First-principles data

Crystal & Space group & Theory & Remark & Result \\
\hline
a-SiC:H (57 at.% Si, 37 at.% C and 6 at.% H, density 2.329 g/cm³) & - & r2SCAN+rVV10 & a learned potential made the glass & isochoric specific heat capacity from harmonic phonons at 500 K 0.997 J g⁻¹ K⁻¹; isochoric specific heat capacity from harmonic phonons at 600 K 1.05 J g⁻¹ K⁻¹ \\
cubic Rh$_{3}$ZrB & No. 221 & DFT-r2SCAN & without LO-TO splitting & highest Γ-point phonon frequency 553 1/cm \\